orthorhombic Zr₃CuC (Cmcm) was studied in r2SCAN, where its energy above hull equals 0.0 meV/atom, its cohesive energy equals 6.24 eV/atom, its states at Fermi level equals 0.49 per eV per atom, its unenhanced Sommerfeld coefficient equals 5.80 mJ/(mol K²) and its density equals 6.75 g/cm³.
Within r2SCAN, monoclinic Sc₄GaAsTe₂ (P2/m) is found to have an energy above hull of 60 meV/atom, a cohesive energy of 4.52 eV/atom, a states at Fermi level of 0.27 per eV per atom, an unenhanced Sommerfeld coefficient of 5.04 mJ/(mol K²), a density of 5.17 g/cm³ and a formation energy with spin-orbit coupling of -1.223 eV/atom.
Within r2SCAN, orthorhombic La₂NiRu (Amm2) is found to have an energy above hull of 62 meV/atom, a cohesive energy of 4.93 eV/atom, a states at Fermi level of 0.41 per eV per atom, an unenhanced Sommerfeld coefficient of 3.88 mJ/(mol K²) and a density of 7.86 g/cm³.
Within r2SCAN, WRu6Al5 (Cmmm) is found to have an energy above hull of 0.0 meV/atom, a cohesive energy of 6.00 eV/atom, a states at Fermi level of 0.52 per eV per atom, an unenhanced Sommerfeld coefficient of 14.8 mJ/(mol K²), a density of 9.46 g/cm³ and a formation energy with spin-orbit coupling of -0.685 eV/atom.
La3MgZn2 (P4/mmm) was studied in r2SCAN, where its energy above hull equals 1 meV/atom, its cohesive energy equals 3.00 eV/atom, its states at Fermi level equals 0.95 per eV per atom, its unenhanced Sommerfeld coefficient equals 13.44 mJ/(mol K²) and its density equals 5.64 g/cm³.
orthorhombic Sc₂In₃ (Fdd2) was studied in r2SCAN, where its energy above hull equals 50 meV/atom, its cohesive energy equals 3.50 eV/atom, its states at Fermi level equals 0.68 per eV per atom, its unenhanced Sommerfeld coefficient equals 8.00 mJ/(mol K²) and its density equals 6.29 g/cm³.
Within r2SCAN, cubic Nb₆GaAl (Pm3̄) is found to have an energy above hull of 37 meV/atom, a cohesive energy of 5.86 eV/atom, a states at Fermi level of 1.44 per eV per atom, an unenhanced Sommerfeld coefficient of 27.12 mJ/(mol K²) and a density of 7.85 g/cm³.
Within r²SCAN+U, Ca2NiSbO6 (P21/m) is found to have an energy above hull of 58 meV/atom, a states at Fermi level of 0.05 per eV per atom, an unenhanced Sommerfeld coefficient of 1.1 mJ/(mol K²), a density of 5.15 g/cm³ and a formation energy with spin-orbit coupling of -2.210 eV/atom.
Ca5Ir (Pnma) was studied in r2SCAN, where its energy above hull equals 0.0 meV/atom, its cohesive energy equals 3.16 eV/atom, its states at Fermi level equals 0.62 per eV per atom, its unenhanced Sommerfeld coefficient equals 8.82 mJ/(mol K²), its density equals 3.19 g/cm³ and its formation energy with spin-orbit coupling equals -0.220 eV/atom.
ScZr3N4 (Pm-3m) was studied in r2SCAN, where its energy above hull equals 5 meV/atom, its cohesive energy equals 7.06 eV/atom, its states at Fermi level equals 0.28 per eV per atom, its unenhanced Sommerfeld coefficient equals 5.28 mJ/(mol K²) and its density equals 6.55 g/cm³.
orthorhombic Cs₄AgAu₃ (Pmm2) was studied in r2SCAN, where its energy above hull equals 18 meV/atom, its cohesive energy equals 2.25 eV/atom, its states at Fermi level equals 0.05 per eV per atom, its unenhanced Sommerfeld coefficient equals 0.88 mJ/(mol K²), its density equals 6.22 g/cm³ and its formation energy with spin-orbit coupling equals -0.236 eV/atom.
Within r2SCAN, tetragonal Pt₉Sn₂Bi (P4/mmm) is found to have an energy above hull of 66 meV/atom, a cohesive energy of 5.24 eV/atom, a states at Fermi level of 0.30 per eV per atom, an unenhanced Sommerfeld coefficient of 8.4 mJ/(mol K²), a density of 18.18 g/cm³ and a formation energy with spin-orbit coupling of -0.180 eV/atom.